Within r2SCAN+rVV10 shifted to the HSE06 gap, Cs3Ta2S11 [P21/c] is found to have a refractive index n (λ → ∞) of 2.23, an ion-clamped dielectric constant of 4.97, a refractive index n (λ = 589 nm) of 2.37, a long-wavelength birefringence of 0.134, a birefringence at 589 nm of 0.163 and a direct absorption edge (α = 1 μm⁻¹) of 2.69 eV.
monoclinic Th₂OsZn [P2₁/m] was studied in r2SCAN, where its electric field gradient (EFG) V_zz at zinc nuclei equals 4.72 ×10²¹ V/m², its η_Q(Zn) equals 0.71, its Zn quadrupolar coupling constant C_Q (absolute value) equals 13.9 MHz and its position of the highest-frequency peak in the zinc NQR spectrum equals 3.86 MHz.
Within r2SCAN+rVV10 shifted to the HSE06 gap, rhombohedral FrBrCl₂ [R3̄m] is found to have a refractive index n (λ → ∞) of 1.94, an ion-clamped dielectric constant of 3.78, a refractive index n (λ = 589 nm) of 2.02, a long-wavelength birefringence of 0.765, a birefringence at 589 nm of 0.902 and a direct absorption edge (α = 1 μm⁻¹) of 3.90 eV.
Within r2SCAN+SOC, tetragonal Cr₂PtRh₅ [P4/mmm] (far configuration) is found to have a mean density of states in a window of roughly ±0.4 eV centred on E_F of 1.023 states/eV per atom, a total spin moment m_s of the cell of 7.633 μ_B, a maximum spin magnetic moment on a single atom of 2.883 μ_B and a largest single-atom μ_orb (magnitude) of 0.072 μ_B.
cubic CaLaZnGe [F4̄3m] was studied in r2SCAN, where its optical absorption per unit volume of a small spherical particle in water between 400 and 700 nm equals 13 μm²/μm³ and its optical absorption per unit volume of a small spherical particle in water between 700 and 1350 nm equals 7.8 μm²/μm³.
Si on Ga's site in InGa2N3 [Cmc21] was studied in DD-RSH-CAM (remark: further charges may be stable), where its (+/0) charge transition level above the VBM equals 2.41 eV and its (+/0) charge transition level below the CBM equals 0.02 eV.
Within HSE06, BaNiF6 [R-3m] (+4.5% biaxial strain in the (0001) plane) is found to have a theoretical E_gap of 4.1 eV.
Sc2OsRh [Fm-3m] was studied in PBEsol, where its compression modulus equals 168 GPa.
Within r2SCAN+rVV10 with HSE06 band edges, As on P's site in BaP4Te2 [Pnma] (site 4c at 0.38 0.25 0.12) (remark: further charges may be stable) is found to have a (2+/0) charge transition level above the VBM of 0.04 eV and a (2+/0) charge transition level below the CBM of 1.67 eV.
trigonal La₃Se₂S [P3̄m1] was studied in r2SCAN+rVV10, where its C11 equals 128 GPa, its C12 equals 44.8 GPa, its C13 equals 66.3 GPa, its C33 equals 105 GPa, its C44 equals 64.3 GPa and its C14 equals 32.1 GPa.
Free carriers (electrons) in Heusler Ru₂TiSn [Fm3̄m] was studied in HSE06 + SOC, where its Seebeck coefficient α for a doping density of 1e+18/cm³ at 900 K equals 232 μV K⁻¹, its Seebeck coefficient α for a doping density of 1e+19/cm³ at 900 K equals -91 μV K⁻¹, its Seebeck coefficient α for a doping density of 1e+20/cm³ at 900 K equals -426 μV K⁻¹ and its Seebeck coefficient α for a doping density of 1e+21/cm³ at 900 K equals -244 μV K⁻¹.
tetragonal Nb₂Al [I4/mmm] was studied in PBEsol+DMFT, where its largest persistent d-electron local moment in the paramagnet equals 0.153 μ_B, its max. instantaneous d moment equals 1.748 μ_B and its quasiparticle mass renormalization equals 1.118.
I4/mcm Mo5Ge3(101) on P42/mnm TaO2(101), fit 2 was studied in r2SCAN+rVV10, where its work of separation per unit area equals 2.58 J m-2, its shortest nearest-neighbor distance across the interface equals 2.10 angstrom and its CPD equals 1.19 eV.
Within r2SCAN with HSE06 band edges, an As-on-Si substitution (AsSi) in orthorhombic Os₂Si₃ [Pbcn] (Wyckoff 8d, x = 0.13, y = 0.4, z = 0.4, optimal growth conditions for forming this defect) is found to have a formation energy with the Fermi level at midgap of 0.55 eV.
Within r2SCAN, orthorhombic Ca₄Bi₆O₁₃ [Amm2] is found to have a √⟨u_a²⟩ of Ca at 298 K of 0.098 angstrom, a Ca rms displacement from equilibrium along b, ⟨u_b²⟩^(1/2), at 298 K of 0.089 angstrom, an rms thermal displacement of Ca atoms parallel to c at 298 K of 0.082 angstrom, a √⟨u_a²⟩ of Bi at 298 K of 0.084 angstrom, a Bi rms displacement from equilibrium along b, ⟨u_b²⟩^(1/2), at 298 K of 0.089 angstrom and an rms thermal displacement of Bi atoms parallel to c at 298 K of 0.087 angstrom.
Within r2SCAN, a (101̄0)-oriented hexagonal BaCu₂Al surface [P6₃/mmc] (slab thickness = 3.7 Å) is found to have a theoretical E_gap of 0.0 eV.
Within r2SCAN, a (112)-oriented orthorhombic CuMgVO₄ surface [Cmcm] (top layer 2 O, then O, from the bulk band edges) is found to have a valence band maximum below the vacuum level of 5.0 eV.
cubic ordered Ge₀.₁₂₅Si₀.₈₇₅ [P4̄3m] was studied in HSE06, where its minimum vertical separation between the two lowest conduction bands near the CBM (HSE06, up to 5 eV) equals 0.28 eV.
Within r2SCAN with HSE06 band edges, a Ca-on-Y substitution (CaY) in trigonal YF₃ [P3̄c1] (remark: further charges may be stable) is found to have an unpaired-spin count for q = 0 of 1 and an unpaired-spin count for q = -1 of 0.00.
Within r2SCAN, orthorhombic NaAg₂In₅ [Immm] is found to have a net spin moment of 0.0 μB/atom.
tetragonal Hf₂Ni₃PdAl₂ [P4̄m2] was studied in r2SCAN, where its real permittivity ε′ at 633 nm equals 3.3 and its imaginary part of the dielectric function at 633 nm equals 9.4.
Within r2SCAN+U, Cr3Sb(PO4)4 [Pm] is found to have a nearest-neighbour P–O distance of 1.49 angstrom, a nearest-neighbour Cr–O distance of 1.92 angstrom and a nearest-neighbour Sb–O distance of 2.10 angstrom.
monoclinic LiDyW₂O₈ [P2/c] was studied in r2SCAN, where its nearest-neighbour W–O distance equals 1.78 angstrom, its nearest-neighbour Li–O distance equals 2.07 angstrom and its nearest-neighbour Dy–O distance equals 2.21 angstrom.
cubic Ca₃PbF₈ [Pm3̄m] was studied in r2SCAN, where its electron effective mass equals 1.10 mₑ.
Within r2SCAN, rhombohedral Na₆Ca₃P₄S₁₆ [R3m] is found to have a Ca quadrupolar coupling constant C_Q (absolute value) of 2.79 MHz and a position of the highest-frequency peak in the calcium NQR spectrum of 0.553 MHz.
Within r2SCAN shifted to the HSE06 gap, monoclinic BiGaO₃ [Cm] is found to have a direct absorption edge (α = 1 μm⁻¹) of 4.10 eV, a theoretical absorption onset relative to the band gap of 0.76 eV, a direct absorption edge (α = 10 μm⁻¹) of 4.63 eV, an α at 589 nm (direct transitions only) of 0.00 per μm and an ideal solar conversion efficiency of a 0.5 micron thick PV cell without phonon-assisted absorption of 0.0 %.
tetragonal SrHg₂F₈ [I4̄] was studied in HSE06, where its theoretical smallest valence-to-conduction band separation at the same k-point equals 2.26 eV and its theoretical E_g^SOC equals 2.21 eV.
tetragonal CaFe₂Al₂B [P4/mmm] was studied in r2SCAN, where its net spin moment equals 0.0 μB/atom.
Within r2SCAN with HSE06's shift, Si0.54Sr0.4Al0.06Ox glass (remark: a learned potential made the glass) is found to have a theoretical band gap energy by the Tauc method of 6.170 eV and a n(633 nm) of 1.627.
Hole transport in tetragonal CdSb₂ [I4₁22] was studied in r2SCAN + SOC (remark: The undoped crystal's own electrons and holes change the coefficient by 10 μV/K or more up to 10¹⁸ per cm³ at 300 K, up to 10¹⁹ at 600 K and up to 10²⁰ at 900 K, and the second set's often at heavier doping and lower temperature too. Those values, of which some even have their sign reversed, hang on the gap, and on giving electrons and holes the same relaxation time. r2SCAN usually makes a gap too narrow. HSE06 gives these bands a gap of 0.34 eV), where its Seebeck coefficient α for a doping density of 1e+18/cm³ at 600 K equals -39 μV K⁻¹, its Seebeck coefficient α for a doping density of 1e+19/cm³ at 600 K equals 218 μV K⁻¹, its Seebeck coefficient α for a doping density of 1e+20/cm³ at 600 K equals 267 μV K⁻¹ and its Seebeck coefficient α for a doping density of 1e+21/cm³ at 600 K equals 117 μV K⁻¹.
Cu2Sb-type MnAlGe (uniaxially strained by +2% along [001], zero transverse strain) was studied in r2SCAN+rVV10, where its net spin moment equals 0.8 μB/atom. In experiments on unstrained MnAlGe (Cu2Sb type, P4/nmm), the saturation moment per atom is 0.567 μB (spontaneous moment).
Within r2SCAN, YSiS3 [P21/c] is found to have an electric field gradient (EFG) V_zz at yttrium nuclei of -5.00 ×10²¹ V/m², a η_Q(Y) of 0.82, an electric field gradient (EFG) V_zz at silicon nuclei of -3.56 ×10²¹ V/m² and a η_Q(Si) of 0.33.